BaIn(AsO4)2 (C2/m)
functional: r²SCAN
volume: 15.7 Å³ per atom

ZrTiPt2Si2 (P-4m2)
functional: DFT-LDA
volume: 17.3 Å³ per atom